Calculated properties

monoclinic Sc2Ni2Cu (space group C2/c) by DFT-r2SCAN → electric field gradient Vzz at Sc 1.87 ×10²¹ V/m², asymmetry parameter of the electric field gradient at Sc 0.26, absolute value of eQV_zz/h at the scandium nucleus 9.96 MHz, max. NQR freq. (Sc) 2.12 MHz, electric field gradient Vzz at Ni 5.31 ×10²¹ V/m², asymmetry parameter of the electric field gradient at Ni 0.59
rhombohedral CdGa4Sb4Se (space group R3m) by N12-SX → calculated band gap 0.77 eV
Ca2MgBi2 (space group Ibam) by r2SCAN+rVV10 → electric field gradient Vzz at Ca 1.45 ×10²¹ V/m², asymmetry parameter of the electric field gradient at Ca 0.71, absolute value of eQV_zz/h at the calcium nucleus 1.44 MHz, max. NQR freq. (Ca) 0.291 MHz, electric field gradient Vzz at Mg 0.53 ×10²¹ V/m², asymmetry parameter of the electric field gradient at Mg 0.70
Fm-3m Al(111) on P63/mmc SrIn2P2(0001) by r2SCAN+rVV10 → shortest interfacial contact distance 2.72 angstrom, interface dipole -0.426 eV
CsIn5S8 (space group C2/m) by r2SCAN+rVV10 → average volume per atom 23.9 Å³ per atom
FeNi2Zn (space group Cmmm) by DFT-r2SCAN → electric field gradient Vzz at Fe 0.30 ×10²¹ V/m², asymmetry parameter of the electric field gradient at Fe 0.01, electric field gradient Vzz at Ni -3.28 ×10²¹ V/m², asymmetry parameter of the electric field gradient at Ni 0.59, absolute value of eQV_zz/h at the nickel nucleus 12.9 MHz, max. NQR freq. (Ni) 6.79 MHz
C14H8Mn2N2O10 (space group P21/c) by r2SCAN+rVV10 → largest sphere-integrated spin magnetic moment 4.16 Bohr magnetons, min E(other magnetic orders) − min E(altermagnetic orders) -3.1 meV per magnetic atom
ScIr2In (space group Fm-3m) by SCAN → electronic density of states near the Fermi level (within about 0.2 eV) 0.155 states/eV per atom, average electron speed at the Fermi level 4.092 10⁵ m/s
orthorhombic ZnScInSe3 (space group Cmcm) by r2SCAN+rVV10 → second-order elastic constant C11 88.8 GPa, second-order elastic constant C12 24.0 GPa, second-order elastic constant C13 16.6 GPa, second-order elastic constant C22 45.4 GPa, second-order elastic constant C23 13.8 GPa, second-order elastic constant C33 92.1 GPa
monolayer SnS stacked on monolayer CdPSe3 by r2SCAN+rVV10 with HSE06 band edges (remark: this method failed a lab check: barrier for holes) → valence band offset (CdPSe3 relative to SnS) -1.112 eV
ZnGaON (space group Pmc21) by AMSET without the carriers' screening of phonons (r2SCAN's bands fitted to HSE06's, with spin-orbit coupling) → μp at 300 K from AMSET 38 cm2/V·s, p-type PF_max (AMSET, 300 K) 7.5 μW/(cm K²), S (AMSET, p = 10¹⁹ cm⁻³, T = 300 K) 380 μV K⁻¹, peak p-type ZT at 300 K with an assumed lattice thermal conductivity 0.21, AMSET-calculated p-type mobility at 300 K along the axis with the second-highest mobility 14 cm2/V·s, Fröhlich scattering rate for holes in the pristine material at 300 K 32.3 per ps
orthorhombic TaPt2 (space group Cmcm) by DFT-r2SCAN → electrical resistivity at 300 K 23.0 μΩ-cm
orthorhombic Ba2Sr2Hg3Ga (space group Pmm2), m/n superlattice, m = 1, n = 1 by r2SCAN+D3(BJ)-ATM → formation enthalpy -0.51 eV/atom
Zn2FeAl3O8 (space group R-3m) by r2SCAN+U → shortest Al–O distance 1.91 angstrom, shortest Zn–O distance 1.95 angstrom, shortest Fe–O distance 2.01 angstrom
Sc8FeCu2 (space group C2/m) by r2SCAN+rVV10 → bulk elastic modulus 72 GPa
rhombohedral Ba2TeSe (space group R-3m), n-type carriers by r2SCAN + SOC → S (600 K, doping 1e+18 cm⁻³) -584 μV K⁻¹, S (600 K, doping 1e+19 cm⁻³) -387 μV K⁻¹, S (600 K, doping 1e+20 cm⁻³) -198 μV K⁻¹, S (600 K, doping 1e+21 cm⁻³) -62 μV K⁻¹
monoclinic Pa2N3H (space group C2/m) by DFT-r2SCAN → energy separation between the two highest valence bands 0.49 eV
monoclinic TlCa2BiCl8 (space group P2/m) by r2SCAN shifted to the HSE06 gap + SOC → calculated E_onset − Eg 0.97 eV, direct absorption edge (α = 10 μm⁻¹) 3.73 eV, direct-transition absorption coefficient α(589 nm) 0.00 per μm, η_max of an ideal 0.5 μm thick solar cell (direct transitions only) 3.2 %
monoclinic Rb6AlSb3 (space group P21/m) by a thermal average over PBEsol's bands (fitted to HSE06's) → n-type conductivity effective mass from HSE06 bands 0.234 m_0
Rb3NaIr2O9 (space group P63/mmc) by DFT-r2SCAN → Ir-projected spin moment magnitude from a calculation with spin-orbit coupling 0.57 Bohr magnetons
MgIn2HfO6 (space group R3) by DFT-r2SCAN → longitudinal e_max 0.79 C/m², maximum longitudinal piezoelectric strain constant 3.9 pC/N, maximum shear piezoelectric charge constant 5.6 pC/N, magnitude of the hydrostatic piezoelectric strain constant 2.7 pC/N, piezoelectric voltage constant g33 maximized over crystal orientation 28.3 mV m/N, highest thickness coupling coefficient k_t² 2.0 %
alpha-pentalithium aluminate by DFT-r2SCAN → calculated band gap 5.62 eV
triclinic C4H5N3I2 (space group P-1) by DFT-HSE06 → calculated band gap 4.58 eV
CaZnSn (space group P4/nmm) by DFT-r2SCAN → ab-plane electron-phonon resistivity at 300 K 35.05 μΩ-cm, c-axis ρe-ph at 300 K 228.1 μΩ-cm, dimensionless electron–phonon coupling λel-ph 0.260, electron mean free path λ (300 K) 10.46 nm